Calculated properties

When GaAmTeO6 (P-31c) is calculated with r²SCAN, the electron density of states mass is 7.8 m_e, the effective density of conduction states at 300 K is 5.4e+20 per cm³, the distance to the next conduction band of its spin is 0.00 eV, the distance to the conduction bottom of the other spin is 1.27 eV, the hole mass is 8.3 m_e and the hole density of states mass is 11 m_e.
We ran r²SCAN on tetragonal PbHg$_{2}$F$_{8}$ (lead mercury fluoride) (I$\bar{4}$2m) and found that its electron density of states mass is 0.29 m_e, its effective density of conduction states at 300 K is 3.8e+18 per cm³, its distance to the next conduction band is 4.41 eV, its hole mass is 2.5 m_e, its hole density of states mass is 6.3 m_e and its effective density of valence states at 300 K is 4e+20 per cm³.
We ran r2SCAN+rVV10 on tetragonal ReCs$_{2}$Br$_{5}$F (I4mm) and found that its electron density of states mass is 10 m_e, its effective density of conduction states at 300 K is 8.4e+20 per cm³, its distance to the next conduction band of its spin is 0.15 eV, its hole mass is 3.3 m_e, its hole density of states mass is 4.0 m_e and its effective density of valence states at 300 K is 2e+20 per cm³.
When PrAcS3 (Pnma) is calculated with r2SCAN+rVV10, the electron density of states mass is 0.44 m_e, the effective density of conduction states at 300 K is 7.3e+18 per cm³, the distance to the next conduction band is 0.48 eV, the hole mass is 1.1 m_e, the hole density of states mass is 2.6 m_e and the effective density of valence states at 300 K is 1.1e+20 per cm³.
When La2CoFeO6 (Fm-3m) is calculated with r2SCAN+U, the electron density of states mass is 4.1 m_e, the effective density of conduction states at 300 K is 2.1e+20 per cm³, the distance to the next conduction band of its spin is 0.05 eV, the hole mass is 6.6 m_e, the hole density of states mass is 19 m_e and the effective density of valence states at 300 K is 2.1e+21 per cm³.
When monoclinic Sr$_{3}$Er$_{2}$UAs$_{6}$ (strontium erbium uranium arsenide) (C2/m) is calculated with r2SCAN+rVV10, the electron density of states mass is 13 m_e, the effective density of conduction states at 300 K is 1.2e+21 per cm³, the distance to the next conduction band is 0.17 eV, the hole mass is 1.4 m_e, the hole density of states mass is 3.7 m_e and the effective density of valence states at 300 K is 1.8e+20 per cm³.
We ran r2SCAN+U on triclinic FeRbP$_{3}$O$_{9}$ (P1) and found that its electron density of states mass is 9.4 m_e, its effective density of conduction states at 300 K is 7.3e+20 per cm³, its distance to the next conduction band of its spin is 0.10 eV, its hole density of states mass is 27 m_e, its effective density of valence states at 300 K is 3.4e+21 per cm³ and its distance to the next valence band of its spin is 1.65 eV.
When monoclinic Cs$_{2}$Ag$_{2}$NpTe$_{4}$ (cesium silver neptunium telluride) (C2/m) is calculated with r2SCAN+rVV10, the electron density of states mass is 4.1 m_e, the effective density of conduction states at 300 K is 2.1e+20 per cm³, the distance to the next conduction band of its spin is 0.00 eV, the hole mass is 1.0 m_e, the hole density of states mass is 3.0 m_e and the effective density of valence states at 300 K is 1.3e+20 per cm³.
We ran r2SCAN+rVV10 on monoclinic Rb$_{2}$LaAcSe$_{4}$ (rubidium lanthanum actinium selenide) (P2/m) and found that its electron density of states mass is 1.0 m_e, its effective density of conduction states at 300 K is 2.6e+19 per cm³, its distance to the next conduction band is 0.03 eV, its hole mass is 1.3 m_e, its hole density of states mass is 2.3 m_e and its effective density of valence states at 300 K is 8.6e+19 per cm³.
When monoclinic K$_{2}$PmScSe$_{4}$ (potassium promethium scandium selenide) (P2/m) is calculated with r2SCAN+rVV10, the electron density of states mass is 0.95 m_e, the effective density of conduction states at 300 K is 2.3e+19 per cm³, the distance to the next conduction band is 0.07 eV, the hole mass is 0.66 m_e, the hole density of states mass is 1.1 m_e and the effective density of valence states at 300 K is 2.9e+19 per cm³.
When Tl2In3Br5 (C2/m) is calculated with r2SCAN+rVV10, the electron density of states mass is 0.62 m_e, the effective density of conduction states at 300 K is 1.2e+19 per cm³, the distance to the next conduction band is 1.13 eV, the hole mass is 0.37 m_e, the hole density of states mass is 0.69 m_e and the effective density of valence states at 300 K is 1.4e+19 per cm³.
When trigonal RbInSnBr$_{6}$ (rubidium indium tin bromide) (P312) is calculated with r2SCAN+rVV10, the electron density of states mass is 0.82 m_e, the effective density of conduction states at 300 K is 1.9e+19 per cm³, the distance to the next conduction band is 1.31 eV, the hole mass is 6.6 m_e, the hole density of states mass is 7.5 m_e and the effective density of valence states at 300 K is 5.2e+20 per cm³.
We ran r²SCAN on rhombohedral Be$_{2}$BO$_{3}$Br (R$\bar{3}$c) and found that its electron density of states mass is 0.46 m_e, its effective density of conduction states at 300 K is 7.7e+18 per cm³, its distance to the next conduction band is 0.32 eV, its hole mass is 2.8 m_e, its hole density of states mass is 3.8 m_e and its effective density of valence states at 300 K is 1.8e+20 per cm³.
We ran r²SCAN on Cu2CdGeSe4 (Pc) and found that its electron density of states mass is 0.053 m_e, its effective density of conduction states at 300 K is 3e+17 per cm³, its distance to the next conduction band is 0.62 eV, its hole mass is 0.83 m_e, its hole density of states mass is 1.0 m_e and its effective density of valence states at 300 K is 2.6e+19 per cm³.
When rhombohedral La$_{2}$MnSnO$_{6}$ (lanthanum manganese tin oxide) (R$\bar{3}$) is calculated with r2SCAN+U, the electron density of states mass is 0.69 m_e, the effective density of conduction states at 300 K is 1.4e+19 per cm³, the distance to the next conduction band of its spin is 0.18 eV, the hole mass is 1.5 m_e, the hole density of states mass is 2.9 m_e and the effective density of valence states at 300 K is 1.2e+20 per cm³.
We ran r²SCAN on KBiHg2F8 (Pmmm) and found that its electron density of states mass is 1.2 m_e, its effective density of conduction states at 300 K is 3.4e+19 per cm³, its distance to the next conduction band is 1.23 eV, its hole mass is 3.6 m_e, its hole density of states mass is 6.1 m_e and its effective density of valence states at 300 K is 3.7e+20 per cm³.
When monoclinic LiAc$_{3}$V$_{2}$O$_{9}$ (lithium actinium vanadium oxide) (C2) is calculated with r2SCAN+U, the electron density of states mass is 4.9 m_e, the effective density of conduction states at 300 K is 2.7e+20 per cm³, the distance to the next conduction band of its spin is 0.33 eV, the hole mass is 6.2 m_e, the hole density of states mass is 4.9 m_e and the effective density of valence states at 300 K is 2.7e+20 per cm³.
When monoclinic Ho$_{2}$Na$_{3}$SbSe$_{6}$ (C2/m) is calculated with r2SCAN+rVV10, the electron density of states mass is 1.6 m_e, the effective density of conduction states at 300 K is 5.1e+19 per cm³, the distance to the next conduction band is 0.07 eV, the hole mass is 1.1 m_e, the hole density of states mass is 3.3 m_e and the effective density of valence states at 300 K is 1.5e+20 per cm³.
We ran r2SCAN+U on MgCr2O2(PO4)2 (P1) and found that its electron density of states mass is 4.8 m_e, its effective density of conduction states at 300 K is 2.6e+20 per cm³, its distance to the next conduction band of its spin is 0.16 eV, its distance to the conduction bottom of the other spin is 1.93 eV, its hole mass is 0.46 m_e and its hole density of states mass is 1.4 m_e.
We ran r²SCAN on UP2O8Cl (C2/m) and found that its electron density of states mass is 7.2 m_e, its effective density of conduction states at 300 K is 4.9e+20 per cm³, its distance to the next conduction band of its spin is 0.04 eV, its hole density of states mass is 25 m_e, its effective density of valence states at 300 K is 3.2e+21 per cm³ and its distance to the next valence band of its spin is 0.01 eV.
We ran r2SCAN+rVV10 on orthorhombic PbSmCuSe$_{3}$ (lead samarium copper selenide) (Cmcm) and found that its electron density of states mass is 2.0 m_e, its effective density of conduction states at 300 K is 7.3e+19 per cm³, its distance to the next conduction band is 0.16 eV, its hole mass is 1.4 m_e, its hole density of states mass is 2.5 m_e and its effective density of valence states at 300 K is 1e+20 per cm³.
When orthorhombic FrLaMnSe$_{3}$ (francium lanthanum manganese selenide) (Cmcm) is calculated with r2SCAN+rVV10, the electron density of states mass is 3.0 m_e, the effective density of conduction states at 300 K is 1.3e+20 per cm³, the distance to the next conduction band of its spin is 0.08 eV, the hole mass is 3.1 m_e, the hole density of states mass is 4.8 m_e and the effective density of valence states at 300 K is 2.6e+20 per cm³.
When Ca3SiO (Pm-3m) is calculated with r²SCAN, the electron density of states mass is 0.24 m_e, the effective density of conduction states at 300 K is 3e+18 per cm³, the distance to the next conduction band is 0.00 eV, the hole mass is 0.12 m_e, the hole density of states mass is 0.33 m_e and the effective density of valence states at 300 K is 4.7e+18 per cm³.
We ran r2SCAN+rVV10 on monoclinic C$_{2}$H$_{7}$NS (Cc) and found that its electron density of states mass is 2.1 m_e, its effective density of conduction states at 300 K is 7.9e+19 per cm³, its distance to the next conduction band is 0.65 eV, its hole mass is 1.6 m_e, its hole density of states mass is 2.0 m_e and its effective density of valence states at 300 K is 7.2e+19 per cm³.
When orthorhombic OsOF$_{4}$ (P2$_{1}$2$_{1}$2$_{1}$) is calculated with r2SCAN+rVV10, the electron density of states mass is 8.9 m_e, the effective density of conduction states at 300 K is 6.6e+20 per cm³, the distance to the next conduction band is 0.00 eV, the hole mass is 13 m_e, the hole density of states mass is 9.5 m_e and the effective density of valence states at 300 K is 7.4e+20 per cm³.
We ran r²SCAN on trigonal ZnSbAsO$_{6}$ (P$\bar{3}$1c) and found that its electron density of states mass is 0.27 m_e, its effective density of conduction states at 300 K is 3.5e+18 per cm³, its distance to the next conduction band is 1.93 eV, its hole mass is 4.6 m_e, its hole density of states mass is 13 m_e and its effective density of valence states at 300 K is 1.2e+21 per cm³.
When K2BaUSe4 (P2/m) is calculated with r2SCAN+rVV10, the electron density of states mass is 2.7 m_e, the effective density of conduction states at 300 K is 1.1e+20 per cm³, the distance to the next conduction band of its spin is 0.21 eV, the distance to the conduction bottom of the other spin is 0.98 eV, the hole mass is 2.1 m_e and the hole density of states mass is 2.5 m_e.
When orthorhombic KAgPu$_{2}$S$_{4}$ (potassium silver plutonium sulfide) (Cmcm) is calculated with r²SCAN, the electron density of states mass is 6.3 m_e, the effective density of conduction states at 300 K is 4e+20 per cm³, the distance to the next conduction band of its spin is 0.00 eV, the hole mass is 3.2 m_e, the hole density of states mass is 2.9 m_e and the effective density of valence states at 300 K is 1.2e+20 per cm³.
We ran r2SCAN+rVV10 on rhombohedral Zn$_{3}$In$_{2}$Se$_{6}$ (zinc indium selenide) (R3) and found that its electron density of states mass is 0.14 m_e, its effective density of conduction states at 300 K is 1.4e+18 per cm³, its distance to the next conduction band is 1.04 eV, its hole mass is 0.82 m_e, its hole density of states mass is 1.3 m_e and its effective density of valence states at 300 K is 3.6e+19 per cm³.
When KNaNdNbO5 (P4/nmm) is calculated with r²SCAN, the electron density of states mass is 0.88 m_e, the effective density of conduction states at 300 K is 2.1e+19 per cm³, the distance to the next conduction band is 0.37 eV, the hole mass is 1.8 m_e, the hole density of states mass is 3.3 m_e and the effective density of valence states at 300 K is 1.5e+20 per cm³.
We ran r²SCAN on orthorhombic Eu$_{3}$LiSiO$_{4}$Cl$_{3}$ (Pmna) and found that its electron density of states mass is 0.31 m_e, its effective density of conduction states at 300 K is 4.3e+18 per cm³, its distance to the next conduction band of its spin is 0.61 eV, its distance to the conduction bottom of the other spin is 0.39 eV, its hole density of states mass is 34 m_e and its effective density of valence states at 300 K is 4.9e+21 per cm³.
When orthorhombic GdKF$_{4}$ is calculated with r²SCAN, the electron density of states mass is 29 m_e, the effective density of conduction states at 300 K is 4e+21 per cm³, the distance to the next conduction band of its spin is 0.00 eV, the distance to the conduction bottom of the other spin is 1.76 eV, the hole mass is 32 m_e and the hole density of states mass is 15 m_e.